We ran PET-MAD-S 1.6 (machine-learned potential) on GaAl2N3 [I4/mmm] (at 5 GPa) and found that its lowest optical phonon at the zone centre (negative if imaginary) is 210.9 cm⁻¹, its mean lattice thermal conductivity at 300 K is 25.76 W/(m K), its lattice thermal conductivity across the c axis at 300 K is 28.09 W/(m K), its lattice thermal conductivity along the c axis at 300 K is 21.09 W/(m K) and its mean lattice thermal conductivity at 300 K with a single isotope of each element is 25.95 W/(m K).
When Ta10Sb5As2I [Pm] is calculated with r2SCAN+rVV10, the formation energy is -0.2 eV per atom.
When ordered CaTiGe0.25Si0.75O5 [P1] is calculated with DFT-r2SCAN, the largest Pockels coefficient is 41.5 pm/V, the largest n3r is 421 pm/V and the largest n3r over the permittivity along the field is 4.72 pm/V.
We ran r2SCAN+U on CoFe2O4 [P4122] and found that its bulk modulus is 193 GPa. In experiments on CoFe2O4 (inverse spinel, Fd-3m), the bulk modulus is 179.4 GPa (298 K, reciprocal of measured compressibility).
When YIn2 [Imma] is calculated with DFT-r2SCAN, the permittivity at 633 nm (ε1) is 6.2 and the permittivity at 633 nm (ε2) is 23.
We ran DFT-r2SCAN on Cu2O (1 1 2) [I41/amd] (Cu termination above O, from the bulk band edges) and found that its surface ionization energy is 5.6 eV. Measurements on Cu2O (Pn-3m) find a surface ionisation energy of 5.4 eV.
We ran DFT-r2SCAN on HfMoIr6 [P4/mmm] and found that its field gradient's asymmetry (Hf) is 0.00, its field gradient Vzz (Mo) is 1.05 ×10²¹ V/m² and its field gradient's asymmetry (Mo) is 0.00.
When Y3Mg3IrCuZn [P-6] is calculated with DFT-r2SCAN, the formation energy is -0.4 eV per atom.
We ran DFT-PBEsol on ordered Mg0.5Hg0.5PbP2 [I-4] (remark: doubtful: two programs disagree under PBEsol) and found that its mean lattice thermal conductivity at 300 K is 4.284 W/(m K), its lattice thermal conductivity across the c axis at 300 K is 4.352 W/(m K) and its mean lattice thermal conductivity at 300 K with a single isotope of each element is 4.320 W/(m K).
We ran HSE06+SOC on holes in RbAu3Se2 [P-3m1] and found that its Seebeck coefficient at 600 K (doping 1e+18 per cm³) is 552 μV/K, its Seebeck coefficient at 600 K (doping 1e+19 per cm³) is 357 μV/K, its Seebeck coefficient at 600 K (doping 1e+20 per cm³) is 183 μV/K and its Seebeck coefficient at 600 K (doping 1e+21 per cm³) is 60 μV/K.
We ran DFT-PBEsol on the (100) surface of MoPd7 [I4/mmm] (5.8 Å film) and found that its work function is 4.9 eV.
When ordered Mg0.5Zn0.5GeO3 [C2/c] (at 300 K) is calculated with DFT-r2SCAN, the cubic forces at classical thermal displacements percent of harmonic is 15, the four phonon percent of heat carrying phonons scattering is 10 and the tunnelling percent of conductivity is 8.
We ran DFT-r2SCAN on alpha-Zn2SiO4 and found that its formation energy is -2.3 eV per atom. Experiment gives it a formation enthalpy of -1584 kJ/mol (willemite, 298 K).
When Cs2PoBr6 [Fm-3m] is calculated with r2SCAN+rVV10, the energy above hull is 0.0 meV/atom, the cohesive energy is 2.76 eV/atom, the density is 4.82 g/cm³ and the formation energy with spin-orbit coupling is -1.277 eV/atom. In experiments on it, the density is 4.75 g/cm³ (face-centered cubic).
When YFe2Ga2C [P4/mmm] (+3% biaxial strain in the (001) plane, other dimensions held) is calculated with PET-OMat-S (machine-learned potential), the lowest optical phonon at the zone centre (negative if imaginary) is 142.8 cm⁻¹.
When AcHf2N3 [P-3m1] is calculated with DFT-r2SCAN, the formation energy is -1.7 eV per atom.